With GGA-PBE, we obtain for GeSe2 (I-42d) a unit-cell volume (12 atoms) of 354.8 Å³ and a volume per atom of 29.57 Å³.